Simulation summary

| Crystal | Space group | Case | Theory | Atomic volume [Å^3/atom] |
|---|---|---|---|---|
| Au<sub>5</sub>Pd<sub>2</sub>Rb<sub>3</sub> | #65 | - | r²SCAN | 26.7 |
| AlB2N2P | P3m1 | - | MACE-MPA-0 (machine-learned potential) | 9.6 |
| CoYCl<sub>6</sub> | #146 | - | r2SCAN+rVV10 | 24.4 |
| tristrontium tungstate | #225 | - | r²SCAN | 15.3 |
| Be<sub>2</sub>GdGeSi | #107 | - | r²SCAN | 15.4 |
| SrCuSi | P213 | - | r²SCAN | 22.1 |
| strontium azide | #68 | - | r²SCAN | 15.1 |
| Rh2ZnAl | P4/mmm | - | r²SCAN | 13.2 |
| TiSiC<sub>2</sub> | #156 | +1.5% uniaxial strain parallel to [11-20] | r²SCAN | 11.7 |
| TaBiRa<sub>2</sub>O<sub>6</sub> | #148 | - | HSE06 | 16.2 |
| Ca<sub>5</sub>P<sub>8</sub> | #12 | - | r2SCAN+rVV10 | 22.2 |
| H<sub>3</sub>OPbI<sub>3</sub> | #146 | - | r²SCAN | 29.3 |
| Al<sub>2</sub>PbI<sub>2</sub>Br<sub>6</sub> | #12 | - | rev-vdW-DF2 | 36.3 |
| ordered Mg<sub>0.5</sub>Zn<sub>0.5</sub>O | #166 | (0001) biaxial strain, ε = +4.5% | LDA | 9.8 |
| Li2BiInS4 | Imma | - | r²SCAN | 20.3 |
| Cs2RbBeI5 | I4/mcm | - | r2SCAN+rVV10 | 43.4 |